{"formula": "rhombohedral Cu3ScS3", "sg": "No. 148", "xc": "r2SCAN", "ΔE_f [eV per atom]": -0.94}
{"formula": "rhombohedral LaAg3F12", "sg": "No. 167", "xc": "r2SCAN", "conduction-band effective mass [m₀]": 28.00}
{"formula": "trigonal SrMn(PO4)2", "sg": "No. 147", "case": "temp. 600 K", "xc": "r2SCAN+U", "upper cut-off frequency enclosing 50% of the integrated spectral thermal conductivity κ(ω) for 100 nm grains [cm-1]": 172, "upper cut-off frequency enclosing 90% of the integrated spectral thermal conductivity κ(ω) for 100 nm grains [cm-1]": 513}
{"formula": "Sr-terminated SrVO3(001) (cubic perovskite structure)/Al3Sc(111) interface", "xc": "r2SCAN+rVV10", "interfacial distance [Å]": 2.59}
{"formula": "trigonal LaCrTaO6", "sg": "No. 163", "xc": "r2SCAN+U", "modulus of the chromium nuclear quadrupole coupling e²Qq/h [MHz]": 36.1, "frequency of the uppermost Cr NQR line [MHz]": 18.1, "V_zz at the Ta nucleus [×10²¹ V/m²]": 9.75, "asymmetry parameter of the electric field gradient at Ta": 0.00, "modulus of the tantalum nuclear quadrupole coupling e²Qq/h [MHz]": 747, "frequency of the uppermost Ta NQR line [MHz]": 160}
{"formula": "I4/m Nb5Te4(100) on P6/mmm LaGa2(0001)", "xc": "r2SCAN+rVV10", "ideal work of separation [J/m²]": 1.45, "closest atomic contact across the interface [Å]": 3.06, "contact potential difference Φ(film) − Φ(substrate) [eV]": 0.62}
{"formula": "tetragonal Sc2Cu3Ag", "sg": "No. 99", "xc": "r2SCAN", "Sc 3d contribution to N(E_F) in states per eV per Sc atom": 0.53, "Cu 3d contribution to N(E_F) in states per eV per Cu atom": 0.039, "Ag 4d contribution to N(E_F) in states per eV per Ag atom": 0.023}
{"formula": "monoclinic TaW4Pt7 (010)", "sg": "No. 5", "xc": "r2SCAN", "E_surf [J/m²]": 2.60}
{"formula": "orthorhombic Mg2AsN3", "sg": "No. 36", "xc": "HSE06", "electronic contribution to the dielectric constant": 4.25, "refractive index": 2.06, "linear birefringence": 0.062, "reflectivity below the band gap": 0.120, "electronic contribution to the polarizability [Å³ per formula unit]": 8.92}
{"formula": "orthorhombic Cs2PtSb2", "sg": "No. 63", "xc": "r2SCAN+rVV10", "modulus of rigidity [GPa]": 8.2, "modulus of elasticity in tension [GPa]": 21.4, "transverse contraction ratio": 0.31, "mass per unit volume [g/cm³]": 6.10, "bulk modulus (K) [GPa]": 17.9, "universal anisotropy index (5G_V/G_R + K_V/K_R − 6)": 0.77}
{"formula": "YRh4P2", "sg": "P42/mnm", "xc": "r2SCAN", "interband part of Im ε(ω) at a photon energy of 3 eV": 9.7, "interband part of Im ε(ω) at a photon energy of 5 eV": 8.2}
{"formula": "monoclinic Al4B2N4AsP", "sg": "No. 8", "xc": "SCAN", "hole effective mass m_h* harmonically averaged over directions [m₀]": 0.413}